First-principles data

DFT (PBEsol) predicts that SnCSi3 [#8] (remark: doubtful: the cell and its end members may not have kept one structure) has an energy of mixing from Sn2Si3 and C2Si3 in the Cm structure of 11.65 meV/atom.